First-principles data

Within HSE06, the gallium-boron pair (Ga_Al–B_Al) in wurtzite aluminium nitride is found to have a total magnetization for charge state q = +1 of 1 μ_B and a total magnetization for charge state q = 0 of 0 μ_B. Within r²SCAN, HfS2 (space group Fd-3m) is found to have a calculated minimum vertical band gap of 0.945 eV. BaFeBP2O9 (space group P-1) was studied in r2SCAN+U, where its hydrostatic pressure coefficient of the energy gap equals 9.5 meV/GPa, its calculated ∂E_g/∂(ln V) equals -0.88 eV, its calculated dE_g^dir/d ln V equals -0.96 eV, its logarithmic volume derivative of the magnetic moment equals 0.02 and its bulk modulus −V(∂P/∂V) equals 91.9 GPa. InCrS3 (space group Cmc21) was studied in r2SCAN+rVV10, where its mean local plus induced spin moment per Cr atom equals 3 μ_B. a MgCdZn2O4(2 1 0) slab (space group No. 31) was studied in r²SCAN, where its surface energy σ equals 1.1 J/m2. Na4Se3S (space group No. 156) was studied in MACE-MPA-0 (machine-learned potential), where its lowest zone-center optical phonon frequency (negative if imaginary) equals 37.26 1/cm. Within PBEsol, YCu8Ga7O16 (space group No. 12) is found to have a magnetization M of 0.0 μB per atom. Pd2HfGa (space group No. 59) was studied in r²SCAN, where its avg. Bader charge (Pd) equals -0.86 e, its avg. Bader charge (Hf) equals 1.74 e and its avg. Bader charge (Ga) equals -0.01 e. a-Si0.18C0.51H0.31 (ρ = 1.798 g/cm³) was studied in r2SCAN+rVV10 (remark: a learned potential made the glass; this method failed its lab check; its conductivities tend to be low), where its κ_AF(600 K) equals 0.806 W/(m·K). HfTi3P4 (space group No. 156) was studied in r²SCAN, where its worst-axis ρ_0λ equals 36.0 ×10⁻¹⁶ Ω m². Ho(OH)2Cl (space group No. 11) was studied in r2SCAN+rVV10, where its hole DOS mass m_dh equals 2.1 m0, its effective density of states in the valence band at 300 K equals 7.4e+19 cm^-3 and its energy spacing of the two uppermost valence bands equals 0.12 eV. Ba2MgPtAu (space group No. 129) was studied in r²SCAN, where its NN Mg–Au separation equals 2.77 angstrom and its NN Ba–Pt separation equals 3.04 angstrom.